DFT results

crystal & symmetry & functional & result \\
\hline
BeMg3Hg3S7 & No. 160 & PET-OMAD-S (machine-learned potential) & volume of the unit cell (hexagonal axes, Z = 3) 942.7 Å³ \\
Ga2Al3N2As3 & No. 8 & DFT (PBEsol) & volume of the unit cell 344.8 Å³; number of formula units Z 2 \\
TaRhCu & No. 44 & r2SCAN meta-GGA & volume of the unit cell 86.04 Å³; number of formula units Z 2 \\
Ho2RuGa & No. 123 & r2SCAN meta-GGA & volume of the unit cell 82.96 Å³; number of atoms in the cell 4 \\